Calculated properties

- Ca3ZrTi2O9 (P-3m1): rigid-ion Morse (force field) (remark: without LO-TO splitting) highest-frequency Γ mode without LO–TO splitting 972 cm-1
- 1T-Se₂Ti (P3̄m1): PBE0 (remark: without LO-TO splitting) highest-frequency Γ mode without LO–TO splitting 325 cm-1